Calculated properties

Crystal & Symmetry & Theory & Remark & Result \\
\hline
TiV2SnS8 & P2/m & BEEF-vdW & doubtful: it relaxed to a cell whose proportions differ from the given one's by over 8% & unit cell volume 257.6 Å³; number of formula units Z 1; volume per atom 21.47 Å³ \\
Tl2In2Br5Cl & P1, #1 & PBEsol & - & unit cell volume 345.8 Å³; number of formula units Z 1 \\
BaSrHfNbO6 & F-43m & MACE-MPA-0 (machine-learned potential) & - & unit cell volume 572.0 Å³; number of formula units Z 4; volume per atom 14.30 Å³ \\
Ni2In2Bi & P3m1 & PET-OMat-S (machine-learned potential) & - & unit cell volume 199.2 Å³; number of atoms in the cell 10 \\